Calculated properties

- Ca₂HfRuO₆ (No. 87): PBEsol cell volume 239.8 Å³, number of atoms in the cell 20, volume per atom 11.99 Å³